gadolinium oxyorthosilicate in C2/c, no. 15; hybrid DFT (HSE06); electronic permittivity: 3.28; refractive index: 1.81; birefringence: 0.034; reflectance below the gap: 0.083; electronic polarisability: 11.5 Å³ per formula unit [lab value: Gd2SiO5 (P21/c): refractive index 1.85]
La2ScTaO7 in Imma, no. 74; DFT (r2SCAN); electronic permittivity: 4.53; ionic permittivity: 31.7; refractive index: 2.13; birefringence: 0.037; reflectance below the gap: 0.130; electronic polarisability: 19.6 Å³ per formula unit
aluminum nitride in P6_3mc, no. 186; DFT (r2SCAN); electronic permittivity: 3.65; lowest optical vibration at Γ: -65 cm⁻¹; highest vibration at Γ, with the longitudinal shift: 925 cm⁻¹ [lab value: AlN (zinc blende, F-43m): electronic permittivity 4.2]
Mg3Hg2Se5 in I-4m2, no. 119; r2SCAN and r2SCAN+rVV10; electronic permittivity: 6.31; ionic permittivity: 5.22; refractive index: 2.51; birefringence: 0.171; reflectance below the gap: 0.185; electronic polarisability: 41.5 Å³ per formula unit
BiInS3 in Ama2; r2SCAN and r2SCAN+rVV10; electronic permittivity: 8.02; ionic permittivity: 13.4; refractive index: 2.83; birefringence: 0.529; reflectance below the gap: 0.229; electronic polarisability: 21.0 Å³ per formula unit
Cs3AuGe4 in Pmmn; DFT (r2SCAN); electronic permittivity: 7.79; ionic permittivity: 3.74; refractive index: 2.79; birefringence: 1.228; reflectance below the gap: 0.223; electronic polarisability: 48.8 Å³ per formula unit
Ba3Fe2PtO9 in P6_3mc, no. 186; PBEsol+U; electronic permittivity: 12.5; ionic permittivity: 18.2; refractive index: 3.54; birefringence: 0.560; reflectance below the gap: 0.313; electronic polarisability: 36.7 Å³ per formula unit
α-boron suboxide; hybrid DFT (HSE06); electronic permittivity: 5.40; refractive index: 2.32; birefringence: 0.126; reflectance below the gap: 0.158; electronic polarisability: 7.26 Å³ per formula unit
melilite-type Sr2ZnGe2O7; DFT (r2SCAN); electronic permittivity: 3.06; ionic permittivity: 6.15; refractive index: 1.75; birefringence: 0.001; reflectance below the gap: 0.074; electronic polarisability: 17.2 Å³ per formula unit
rhombohedral perovskite cesium germanium tribromide; r2SCAN and r2SCAN+rVV10; electronic permittivity: 5.07; ionic permittivity: 8.73; refractive index: 2.25; birefringence: 0.026; reflectance below the gap: 0.148; electronic polarisability: 23.9 Å³ per formula unit
sodium perrhenate in P-1, no. 2; r2SCANh; electronic permittivity: 2.30; lowest optical vibration at Γ: 23 cm⁻¹; highest vibration at Γ, with the longitudinal shift: 1045 cm⁻¹
2H-gallium antimonide; hybrid DFT (HSE06); electronic permittivity: 12.9; refractive index: 3.59; birefringence: 0.094; reflectance below the gap: 0.318; electronic polarisability: 10.8 Å³ per formula unit [lab value: GaSb (cubic, F-43m): electronic permittivity 14.4; GaSb (zinc blende, F-43m): refractive index 4 (at 1700 nm, close to bandgap wavelength)]
CoMnS2 in P-4m2, no. 115; r2SCAN+U+rVV10 and HSE06; electronic permittivity: 6.41; ionic permittivity: 3.90; refractive index: 2.53; birefringence: 0.478; reflectance below the gap: 0.188; electronic polarisability: 11.9 Å³ per formula unit
Cu(AsF6)F in Imma, no. 74; r2SCAN and HSE06; electronic permittivity: 1.98; ionic permittivity: 2.61; refractive index: 1.41; birefringence: 0.057; reflectance below the gap: 0.029; electronic polarisability: 7.42 Å³ per formula unit
K3Mo2O7Br in P6_3/mmc, no. 194; hybrid DFT (HSE06); electronic permittivity: 2.80; refractive index: 1.67; birefringence: 0.026; reflectance below the gap: 0.063; electronic polarisability: 21.8 Å³ per formula unit
Cs2Pt3US6 in Fmmm, no. 69; r2SCAN+rVV10 and PBEsol+U; electronic permittivity: 6.89; ionic permittivity: 4.93; refractive index: 2.62; birefringence: 0.694; reflectance below the gap: 0.201; electronic polarisability: 49.3 Å³ per formula unit
barium metasilicate in C2/c, no. 15; DFT (r2SCAN); electronic permittivity: 2.70; ionic permittivity: 5.00; refractive index: 1.64; birefringence: 0.033; reflectance below the gap: 0.059; electronic polarisability: 7.37 Å³ per formula unit [lab value: BaSiO3 (P212121): refractive index 1.67]
BeP2 in P21/c; hybrid DFT (HSE06); electronic permittivity: 8.02; refractive index: 2.83; birefringence: 0.127; reflectance below the gap: 0.229; electronic polarisability: 8.16 Å³ per formula unit
10H-ZnS in P63mc; DFT (r2SCAN); electronic permittivity: 5.42; ionic permittivity: 3.09; refractive index: 2.33; birefringence: 0.004; reflectance below the gap: 0.159; electronic polarisability: 5.57 Å³ per formula unit [lab value: ZnS (phase not stated): refractive index 2.4 (approximate); ZnS (wurtzite, P63mc): size of the birefringence 0.02; ZnS (zincblende, F-43m): electronic permittivity 5.35]
RbSm(CO3)2 in C2/c; DFT (r2SCAN); electronic permittivity: 2.71; ionic permittivity: 4.87; refractive index: 1.65; birefringence: 0.111; reflectance below the gap: 0.060; electronic polarisability: 12.2 Å³ per formula unit
BiGaO3 in Pmc2_1, no. 26; hybrid DFT (HSE06); electronic permittivity: 4.90; refractive index: 2.21; birefringence: 0.185; reflectance below the gap: 0.143; electronic polarisability: 8.68 Å³ per formula unit
Ca2CuO3 in Immm; PBEsol+U; electronic permittivity: 6.25; ionic permittivity: 9.58; refractive index: 2.50; birefringence: 1.079; reflectance below the gap: 0.184; electronic polarisability: 11.2 Å³ per formula unit
MnAlSiO5 in Pnnm; HSE06, on the structure from r2SCAN+U; electronic permittivity: 3.08
Lu2FeS4 in Fd-3m; hybrid DFT (HSE06); electronic permittivity: 5.79; refractive index: 2.41; birefringence: 0.000; reflectance below the gap: 0.170; electronic polarisability: 23.1 Å³ per formula unit
CaZnVF6 in P-31c; hybrid DFT (HSE06); electronic permittivity: 2.18; refractive index: 1.48; birefringence: 0.031; reflectance below the gap: 0.037; electronic polarisability: 8.03 Å³ per formula unit
Cu2SiSe2S in Cmc2_1, no. 36; DFT (r2SCAN); electronic permittivity: 9.00; ionic permittivity: 1.99; refractive index: 3.00; birefringence: 0.201; reflectance below the gap: 0.250; electronic polarisability: 20.3 Å³ per formula unit
ZnBe2S3 in Fdd2, no. 43; DFT (r2SCAN); electronic permittivity: 5.14; ionic permittivity: 2.61; refractive index: 2.27; birefringence: 0.014; reflectance below the gap: 0.151; electronic polarisability: 13.3 Å³ per formula unit
Sr6Mg7H26 in C2/m; hybrid DFT (HSE06); electronic permittivity: 3.95; refractive index: 1.99; birefringence: 0.021; reflectance below the gap: 0.109; electronic polarisability: 54.5 Å³ per formula unit
CaY2PtO6 in P2_1/c, no. 14; hybrid DFT (HSE06); electronic permittivity: 4.38; refractive index: 2.09; birefringence: 0.058; reflectance below the gap: 0.125; electronic polarisability: 16.0 Å³ per formula unit
Sr2InF7 in P2_1/c, no. 14; DFT (r2SCAN); electronic permittivity: 2.33; ionic permittivity: 5.70; refractive index: 1.53; birefringence: 0.009; reflectance below the gap: 0.043; electronic polarisability: 10.2 Å³ per formula unit
LiSrNiF6 in P-31c, no. 163; r2SCAN+U and PBEsol+U; electronic permittivity: 2.53; ionic permittivity: 5.33; refractive index: 1.59; birefringence: 0.014; reflectance below the gap: 0.052; electronic polarisability: 9.60 Å³ per formula unit
CuMnP2O7 in C2, no. 5; hybrid DFT (HSE06); electronic permittivity: 3.13; refractive index: 1.77; birefringence: 0.125; reflectance below the gap: 0.077; electronic polarisability: 12.2 Å³ per formula unit